DFT results

- Li2MgSi [P-43m, No. 215]: r2SCAN Li root mean square displacement (1D RMSD) at 298 K 0.153 Å, Mg root mean square displacement (1D RMSD) at 298 K 0.103 Å, Si root mean square displacement (1D RMSD) at 298 K 0.095 Å
- MgZn2(AsO4)2 [P2_1/c, No. 14]: r2SCAN Mg root mean square displacement (1D RMSD) at 298 K 0.088 Å, Zn root mean square displacement (1D RMSD) at 298 K 0.096 Å, As root mean square displacement (1D RMSD) at 298 K 0.079 Å, O root mean square displacement (1D RMSD) at 298 K 0.102 Å
- Ni2NbBO6 [Pnma, No. 62]: r²SCAN+U Ni root mean square displacement (1D RMSD) at 298 K 0.064 Å, Nb root mean square displacement (1D RMSD) at 298 K 0.056 Å, B root mean square displacement (1D RMSD) at 298 K 0.064 Å, O root mean square displacement (1D RMSD) at 298 K 0.069 Å
- YBO3 [R-3c]: r2SCAN Y root mean square displacement (1D RMSD) at 298 K 0.076 Å, B root mean square displacement (1D RMSD) at 298 K 0.077 Å, O root mean square displacement (1D RMSD) at 298 K 0.094 Å